DFT results

Q: What does r²SCAN give for Zn6Co (Fm-3m)?
A: The cell volume V (28 atoms) is 396.8 Å³ and the volume per atom is 14.17 Å³.

Q: What does r²SCAN give for IrIn24Si23O72 (C2)?
A: The unit cell volume is 3230 Å³ and the number of atoms in the cell is 240.

Task: estimate the r2SCAN+rVV10 result for cadmium oxide (P4_2/mnm).
Answer: unit cell volume 133.5 Å³, number of atoms in the cell 8 and volume per atom 16.68 Å³

Task: estimate the GGA-PBEsol result for Pt9FeW2 (P4/mmm).
Answer: unit cell volume (Z = 1) 178.4 Å³

Q: What does PET-MAD-S 1.6 (machine-learned potential) give for CdMg2C3N6 (C2/m)?
A: The conventional cell volume is 279.1 Å³, the number of atoms in the cell is 24 and the volume per atom is 11.63 Å³.

Q: What does GGA-PBE give for HgMgSe2 (P3m1)?
A: The unit cell volume is 115.3 Å³ and the number of formula units Z is 1.

Q: What does PET-OMat-S (machine-learned potential) give for Zn3Ta (P-6m2)?
A: The unit cell volume is 63.74 Å³ and the number of atoms in the cell is 4.

Task: estimate the GGA-PBE result for MnLaO4 (I4_1/amd).
Answer: volume of the unit cell (Z = 4) 365.0 Å³

Q: What does r²SCAN give for SnPtSe (P2_13)?
A: The volume of the conventional unit cell is 252.4 Å³ and the number of formula units Z is 4.

Task: estimate the r2SCAN+rVV10 result for Cu2LuSi2 (I4/mmm).
Answer: cell volume V 148.9 Å³, number of formula units Z 2 and volume per atom 14.89 Å³

Task: estimate the HSE06+D3 result for SnCaTe2 (P-3m1).
Answer: cell volume 371.9 Å³ and number of atoms in the cell 12

Q: What does r2SCAN+rVV10 give for indium formate (P6_3)?
A: The unit cell volume is 914.2 Å³ and the number of atoms in the cell is 78.

Task: estimate the GGA-PBEsol result for TiTa (P-6m2).
Answer: conventional cell volume 34.81 Å³ and number of atoms in the cell 2

Task: estimate the r²SCAN result for Cd4PbO5 (I4/m).
Answer: cell volume 278.6 Å³ and number of atoms in the cell 20

Q: What does r2SCAN+D3(BJ) give for arsenic trisulfide (Pnma)?
A: The conventional cell volume is 435.4 Å³, the number of atoms in the cell is 20 and the volume per atom is 21.77 Å³.

Task: estimate the HSE result for SnGa2Mn5 (I-4m2) (remark: not the ground state).
Answer: volume of the unit cell 282.6 Å³ and number of formula units Z 2